{"formula": "CoSb2-type rhodium diphosphide", "xc": "r²SCAN", "elastic constant (C44) [GPa]": 106, "elastic constant (C55) [GPa]": 97.5, "elastic constant (C66) [GPa]": 123, "elastic constant (C15) [GPa]": 18.0, "elastic constant (C25) [GPa]": -17.6, "elastic constant (C35) [GPa]": -43.2}
{"formula": "SrPt2Sn2", "sg": "P21/m", "xc": "r²SCAN", "shear modulus [GPa]": 23.5, "Young's modulus [GPa]": 65.1, "Poisson ratio": 0.39, "density [g/cm³]": 10.2, "hydrostatic bulk modulus [GPa]": 96.3, "universal anisotropy index": 1.6}
{"formula": "Mg2IrPt", "sg": "Fm-3m", "xc": "r²SCAN", "states at the Fermi level [per eV per atom]": 0.30}
{"formula": "TiMn2Pt3", "sg": "Cmmm", "xc": "r²SCAN", "plasma frequency [eV]": 3.79, "rms Fermi velocity [×10⁵ m/s]": 4.15, "resistivity times mean free path [×10⁻¹⁶ Ω m²]": 16.0, "lowest plasma frequency [eV]": 3.30, "highest plasma frequency [eV]": 4.51, "resistivity times mean free path along best axis [×10⁻¹⁶ Ω m²]": 12.1}
{"formula": "GeTe (germanium monotelluride)", "sg": "Cmcm", "xc": "LDA", "remark": "doubtful: it relaxed to a cell whose proportions differ from the given one's by over 8%", "lowest optical phonon at the zone centre (negative if imaginary) [cm⁻¹]": 13.75}
{"formula": "MnPtAl (10-10) surface", "sg": "P63/mmc", "case": "terminated by 2 Mn, with PtAl beneath", "xc": "r²SCAN", "work function [eV]": 3.83}
{"formula": "BaPr2Sc2O7", "sg": "P42/mnm", "case": "interstitial H, in the growth that favours it most", "xc": "r2SCAN with HSE06 band edges", "remark": "further charges may be stable", "formation energy with Fermi level at valence band top (charge +1) [eV]": -1.85, "formation energy with Fermi level at valence band top (charge -1) [eV]": 4.54}
{"formula": "Lu2Mn2O3Se2", "sg": "I4/mmm", "xc": "PET-OMat-S (machine-learned potential)", "remark": "not the ground state", "volume [Å³ per atom]": 16.8}
{"formula": "Cs3LiTi7O16", "sg": "P1", "case": "O vacancy defect, at (0.15, 0.44, 0.23) on Wyckoff site 1a, growth optimized to form this defect", "xc": "r2SCAN with HSE06 band edges", "remark": "further charges may be stable", "formation energy with Fermi level at valence band top (charge +2) [eV]": -6.44, "formation energy with Fermi level at valence band top (charge +1) [eV]": -2.90}
{"formula": "C16H14CuIN2S3", "sg": "P-1", "case": "H vacancy defect, 2i site at (0.18, 0.92, 0.2), in equilibrium with the host's decomposition products", "xc": "r2SCAN+rVV10 with HSE06 band edges", "remark": "further charges may be stable", "formation energy with Fermi level in mid gap [eV]": 2.36}
{"formula": "LaNiRhZn", "sg": "R3m", "xc": "r²SCAN", "quadrupole coupling size (Ni) [MHz]": 22.7, "highest NQR line (Ni) [MHz]": 11.3, "field gradient Vzz (Rh) [×10²¹ V/m²]": 12.1, "field gradient's asymmetry (Rh)": 0.00, "field gradient Vzz (Zn) [×10²¹ V/m²]": 8.87, "field gradient's asymmetry (Zn)": 0.00}
{"formula": "Rb2NaP", "sg": "P63/mmc", "xc": "r2SCAN+rVV10", "hole mass (in the ab plane) [m_e]": 3.6, "hole mass (along c) [m_e]": 2.9}
{"formula": "FeBe12", "sg": "I4/mmm", "xc": "r²SCAN", "states at the Fermi level per eV per atom of its element (Fe 3d)": 0.98}
{"formula": "Hf4AlSnC2", "sg": "P-6m2", "xc": "r²SCAN", "electrons per atom (filled shells, Sn 5p)": 2.8, "band centre from the Fermi level (filled shells, Sn 5p) [eV]": -3.44, "electrons per atom (filled shells, C 2p)": 3.3, "band centre from the Fermi level (filled shells, C 2p) [eV]": -3.74}
{"formula": "MnRu5Ga6", "sg": "Immm", "xc": "r²SCAN", "resistivity times mean free path along worst axis [×10⁻¹⁶ Ω m²]": 31.1}
{"formula": "LaRuP2", "sg": "P21/m", "xc": "r²SCAN", "states at the Fermi level per eV per atom of its element (La 5d)": 0.66, "states at the Fermi level per eV per atom of its element (La 4f)": 0.082, "states at the Fermi level per eV per atom of its element (Ru 4d)": 0.45, "states at the Fermi level per eV per atom of its element (P 3p)": 0.15}
{"formula": "Ca3Rh4Al12", "sg": "P63/mmc", "xc": "r²SCAN", "energy of formation [eV per atom]": -0.77}
{"formula": "ScBr2I", "sg": "C2/m", "case": "sheet, 1 layer", "xc": "r2SCAN+D3(BJ)", "cleavage energy [J/m²]": 0.19}
{"formula": "Ca impurity in Cu at T = 450 K", "xc": "r²SCAN", "free energy of segregation to grain boundaries [eV]": -1.37, "segregation energy at the deepest site [eV]": -1.51, "volume added per dissolved atom [Å³]": 14.2}
{"formula": "Y2HfN3", "sg": "P-3m1", "xc": "PBEsol", "remark": "without LO-TO splitting", "top optical phonon [cm⁻¹]": 523}
{"formula": "SnTe (tin(II) telluride)", "sg": "R3m", "xc": "r2SCAN+rVV10", "mean phonon frequency [cm-1]": 79, "Debye temperature of the mean phonon frequency [K]": 151, "widest phonon gap [cm-1]": 0, "zero point energy [meV/atom]": 14.7, "isochoric specific heat at 298 K [J/(g K)]": 0.200, "experiment": "SnTe (rock salt, Fm-3m): Debye temperature 150 K (300 K)"}
{"formula": "Ga4N2PAs", "sg": "P3m1", "case": "P3m1 order with 40% unlike pairs", "xc": "PBEsol", "calculated band gap [eV]": 0.00}
{"formula": "La3AgSiSe7", "sg": "P63", "xc": "r²SCAN", "static permittivity": 15.7}
{"formula": "CaSnGe", "sg": "P3m1", "xc": "r²SCAN", "plasma frequency [eV]": 1.36, "rms Fermi velocity [×10⁵ m/s]": 4.90, "resistivity times mean free path [×10⁻¹⁶ Ω m²]": 139, "lowest plasma frequency [eV]": 1.25, "highest plasma frequency [eV]": 1.41, "resistivity times mean free path along best axis [×10⁻¹⁶ Ω m²]": 129}